Simulation summary

La2Au4InGa3 (space group P-4m2) by r2SCAN meta-GGA -> formation energy -0.74 eV atom⁻¹